Computed values

W2MoAl [Ama2] / r2SCAN / nearest neighbours (W–Mo) 2.47 Å / nearest neighbours (W–W) 2.49 Å / nearest neighbours (Mo–Al) 2.76 Å